Simulation summary

According to r2SCAN meta-GGA, YMgB4 in Pbam has an energy above hull (E_hull) of 84 meV/atom, a cohesive energy Ec of 5.57 eV atom⁻¹, a density of states at the Fermi level of 0.13 per eV per atom, an unrenormalized Sommerfeld coefficient γ0 of 1.80 mJ/(mol K²) and a ρ_calc of 4.01 g cm⁻³.

At the r2SCAN meta-GGA level, Ba1 Sn2 Sr1 in Pmc21, No. 26 shows an energy above hull (E_hull) of 27 meV/atom, a cohesive energy Ec of 3.38 eV atom⁻¹, a density of states at the Fermi level of 0.34 per eV per atom, an unrenormalized Sommerfeld coefficient γ0 of 3.24 mJ/(mol K²), a ρ_calc of 5.15 g cm⁻³ and an energy of formation including the spin-orbit interaction of -0.795 eV atom⁻¹.

At the r2SCAN meta-GGA level, O6 Pa1 Ra3 in R-3, No. 148 shows an energy above hull (E_hull) of 44 meV/atom, a cohesive energy Ec of 5.79 eV atom⁻¹, a density of states at the Fermi level of 0.45 per eV per atom, an unrenormalized Sommerfeld coefficient γ0 of 10.6 mJ/(mol K²), a ρ_calc of 7.58 g cm⁻³ and an energy of formation including the spin-orbit interaction of -3.043 eV atom⁻¹.

At the r2SCAN meta-GGA level, Sr2YbReO6 in Fm-3m shows an energy above hull (E_hull) of 42 meV/atom, a cohesive energy Ec of 5.81 eV atom⁻¹, a density of states at the Fermi level of 0.51 per eV per atom, an unrenormalized Sommerfeld coefficient γ0 of 12.1 mJ/(mol K²) and a ρ_calc of 7.56 g cm⁻³.

According to r2SCAN meta-GGA, Ca1 Eu2 Mo1 O6 in P21/c, No. 14 has an energy above hull (E_hull) of 0.0 meV/atom, a cohesive energy Ec of 5.88 eV atom⁻¹, a density of states at the Fermi level of 0.40 per eV per atom, an unrenormalized Sommerfeld coefficient γ0 of 9.5 mJ/(mol K²) and a ρ_calc of 6.62 g cm⁻³.

At the r2SCAN+rVV10 level, Ag1 Br2 in C2/m, No. 12 shows an energy above hull (E_hull) of 8 meV/atom, a cohesive energy Ec of 2.35 eV atom⁻¹, a density of states at the Fermi level of 0.67 per eV per atom, an unrenormalized Sommerfeld coefficient γ0 of 4.74 mJ/(mol K²) and a ρ_calc of 5.44 g cm⁻³.

At the r2SCAN meta-GGA level, Ca1 La3 Ru1 in P1, No. 1 shows an energy above hull (E_hull) of 40 meV/atom, a cohesive energy Ec of 4.21 eV atom⁻¹, a density of states at the Fermi level of 0.98 per eV per atom, an unrenormalized Sommerfeld coefficient γ0 of 11.50 mJ/(mol K²) and a ρ_calc of 5.19 g cm⁻³.

According to r2SCAN meta-GGA, RhZn3 in I4/mmm has an energy above hull (E_hull) of 0.0 meV/atom, a cohesive energy Ec of 2.85 eV atom⁻¹, a density of states at the Fermi level of 0.33 per eV per atom, an unrenormalized Sommerfeld coefficient γ0 of 3.08 mJ/(mol K²) and a ρ_calc of 9.24 g cm⁻³.

According to r2SCAN meta-GGA, Mn1 Rh1 Ti2 in P4/mmm, No. 123 has an energy above hull (E_hull) of 0.0 meV/atom, a cohesive energy Ec of 5.09 eV atom⁻¹, a density of states at the Fermi level of 0.19 per eV per atom, an unrenormalized Sommerfeld coefficient γ0 of 1.80 mJ/(mol K²) and a ρ_calc of 7.65 g cm⁻³.

At the r2SCAN meta-GGA level, Ca5Zn2Sn in I4/mcm shows an energy above hull (E_hull) of 8 meV/atom, a cohesive energy Ec of 2.48 eV atom⁻¹, a density of states at the Fermi level of 0.72 per eV per atom, an unrenormalized Sommerfeld coefficient γ0 of 13.52 mJ/(mol K²), a ρ_calc of 3.12 g cm⁻³ and an energy of formation including the spin-orbit interaction of -0.407 eV atom⁻¹.

According to r2SCAN+U+rVV10, Br1 Cl2 Cr1 K1 in P4/mmm, No. 123 has an energy above hull (E_hull) of 38 meV/atom, a density of states at the Fermi level of 0.16 per eV per atom, an unrenormalized Sommerfeld coefficient γ0 of 1.90 mJ/(mol K²) and a ρ_calc of 3.17 g cm⁻³.

At the r2SCAN meta-GGA level, La2 Rh4 Sc1 Sn3 in P-4m2, No. 115 shows an energy above hull (E_hull) of 78 meV/atom, a cohesive energy Ec of 5.20 eV atom⁻¹, a density of states at the Fermi level of 0.67 per eV per atom, an unrenormalized Sommerfeld coefficient γ0 of 15.9 mJ/(mol K²), a ρ_calc of 8.33 g cm⁻³ and an energy of formation including the spin-orbit interaction of -0.860 eV atom⁻¹.